WC gives orthorhombic LiFeF4 (Cmmm) (remark: not the ground state) a unit cell volume (Z = 2) of 133.7 Å³.

DFT (PBE) gives trigonal CrMoCN (P3m1) (remark: doubtful) a volume of the unit cell (Z = 1) of 37.14 Å³ and a volume per atom of 9.286 Å³.

r2SCAN+rVV10 predicts that HfMoCo2Si2 (Pmn21) has a unit cell volume of 157.3 Å³ and a number of atoms in the cell of 12.

MACE-MPA-0 (machine-learned potential) predicts that monoclinic AlIn5P4Sb2 (Cm) has a unit cell volume of 678.0 Å³ and a number of formula units Z of 2.